Calculated properties

At the r2SCAN meta-GGA level, a (100) slab of niobium molybdenum oxide Nb3MoO8 [Cm] (outermost layer half a plane of O, subsurface NbO) shows an E_vac − EF of 4.10 eV.
According to r2SCAN meta-GGA, a (131) slab of yttrium zirconium nitride Y5ZrN6 [C2/m] (outermost layer N, subsurface Y5ZrN4) has an E_vac − EF of 1.88 eV.
At the r2SCAN meta-GGA level, TiCu5Au6 intermetallic [Immm] shows a resistivity–mean free path product along the worst axis of 32.3 ×10⁻¹⁶ Ω m².
According to DD-RSH-CAM, Sb on Sn's site in Be2Sn2As3P [C2] has a charge-state transition level (0/+1) referenced to the VBM of 1.12 eV and a charge-state transition level (0/+1) under the CBM of 0.26 eV.
According to r2SCAN meta-GGA, Y5Ru2 [C2/c] has a zz component of the Ru electric-field-gradient tensor in its principal axis system of 5.31 ×10²¹ V/m², a Ru-site field-gradient asymmetry parameter of 0.70, a magnitude of the Ru quadrupole coupling constant of 59.1 MHz and a highest nuclear quadrupole resonance frequency of ruthenium of 16.4 MHz.
At the r2SCAN+rVV10 with HSE06 band edges level, I-43d Bi4Si3O12(110) on F-43m BeSe(110) shows a valence band step from BeSe to Bi4Si3O12 of -2.21 eV.
According to r2SCAN+rVV10, C18H20O8P2Pb [C2] has a shortest H–O bond length of 1.02 Å, a shortest H–C bond length of 1.08 Å, a shortest C–O bond length of 1.22 Å, a minimum C–C interatomic distance of 1.39 Å, a shortest P–O bond length of 1.52 Å and a shortest Pb–O bond length of 2.36 Å.
According to r2SCAN meta-GGA, Sc6Sb5Se [C2/m] has a modulus of elasticity in shear of 44.4 GPa, an elastic modulus (E) of 111 GPa, a lateral contraction ratio ν of 0.25, a crystallographic density Dx of 5.39 g/cc, a hydrostatic bulk modulus of 72.4 GPa and an elastic anisotropy (universal index) of 0.69.